First-principles data

r2SCAN+SOC gives LaYPtPd in No. 38 a cell volume (8 atoms) of 189.7 Å³ and a volume per atom of 23.72 Å³.

SevenNet-l3i5 (machine-learned potential) gives Nb3Ta3PtAl in R3 a cell volume (hexagonal axes) of 423.4 Å³ and a number of atoms in the cell of 24.

HSE12s predicts that Sn₃C in No. 164 has a cell volume (8 atoms) of 188.4 Å³.

PW91 predicts that AgCuCl2 in P4/mmm has a cell volume (4 atoms) of 78.85 Å³.

MACE-MPA-0 (machine-learned potential) gives HfTiN in No. 31 a cell volume (Z = 2) of 83.66 Å³.

DFT (LDA) predicts that CoBi₂Te₄ in No. 166 (remark: doubtful) has a cell volume (hexagonal axes) of 578.1 Å³ and a number of atoms in the cell of 21.

DFT-r2SCAN gives ScNbW4 in F-43m a cell volume (24 atoms) of 427.7 Å³.

PET-OMat-S (machine-learned potential) gives TeO₂Se in No. 123 a cell volume (Z = 1) of 87.38 Å³.

DFT-r2SCAN gives Sr2In2Ga in C2/m a cell volume of 606.2 Å³, a number of atoms in the cell of 20 and a volume per atom of 30.31 Å³.

rev-vdW-DF2 predicts that Sc₂InBN₄ in No. 160 has a cell volume (hexagonal axes) of 248.3 Å³ and a number of atoms in the cell of 24.

PET-MAD-S 1.6 (machine-learned potential) gives AuTe₂I in No. 51 a cell volume of 254.5 Å³ and a number of atoms in the cell of 8.

DFT-PBEsol gives Ru₂AuGa₄ in No. 139 a cell volume of 218.3 Å³ and a number of formula units Z of 2.

CHGNet 0.3.0 (machine-learned potential) predicts that nickel(II) telluride in No. 160 has a cell volume (hexagonal axes) of 352.5 Å³ and a number of formula units Z of 9.

DFT-r2SCAN gives PZT 50/50 in No. 123 a cell volume of 133.7 Å³, a number of atoms in the cell of 10 and a volume per atom of 13.37 Å³.

r2SCAN+U predicts that potassium manganese chloride in No. 74 has a cell volume of 635.6 Å³ and a number of atoms in the cell of 20.

vdW-DF-C09 predicts that CuIn in Imma has a cell volume (Z = 4) of 138.9 Å³.

DFT-PBE gives Li₂NbBiO₆ in No. 146 a cell volume (hexagonal axes, 30 atoms) of 375.2 Å³ and a volume per atom of 12.51 Å³.

DFT (LDA) predicts that MgLaNi₂Si₂ in No. 164 has a cell volume (Z = 1) of 97.27 Å³.

MACE-MPA-0+D3(BJ) (machine-learned potential) gives MgZnO₂ in No. 6 a cell volume (16 atoms) of 191.4 Å³.

DFT-r2SCAN gives Fe2P in I4/mcm a cell volume of 130.9 Å³ and a number of formula units Z of 4.

DFT-r2SCAN predicts that BaZrAsPO₈ in No. 8 has a cell volume of 372.3 Å³ and a number of formula units Z of 2.

HISS predicts that RbCO3 in R-3c has a cell volume (hexagonal axes) of 611.6 Å³, a number of atoms in the cell of 30 and a volume per atom of 20.39 Å³.

DFT-r2SCAN predicts that SmOsIrP₂ in No. 129 has a cell volume of 163.6 Å³ and a number of formula units Z of 2.

PET-OMat-S (machine-learned potential) predicts that C₇Ge₄Si in No. 156 has a cell volume (12 atoms) of 136.0 Å³ and a volume per atom of 11.33 Å³.

DFT-HSE06 gives ThGeO4 in I41/a a cell volume of 304.3 Å³ and a number of atoms in the cell of 24.

r2SCAN+rVV10 gives CeBr4 in P2/c a cell volume of 351.0 Å³ and a number of formula units Z of 2.

DFT-PBEsol gives Sr2GaIrAsO3 in P4/nmm a cell volume of 244.3 Å³, a number of formula units Z of 2 and a volume per atom of 15.27 Å³.

revPBE+D3 predicts that barium orthotitanate in No. 14 has a cell volume (28 atoms) of 497.6 Å³.

r2SCAN+U predicts that Ag3NiNbO5 in C2/m has a cell volume (40 atoms) of 536.4 Å³.

DFT-r2SCAN predicts that GdAgSi in P-62m has a cell volume of 183.8 Å³ and a number of atoms in the cell of 9.

PET-OMat-S+D3(BJ) (machine-learned potential) predicts that BiTeI in P3m1 has a cell volume of 112.1 Å³, a number of atoms in the cell of 3 and a volume per atom of 37.37 Å³.

SevenNet-0 (machine-learned potential) gives Ag₂GaBO₄ in No. 82 a cell volume of 187.1 Å³ and a number of atoms in the cell of 16.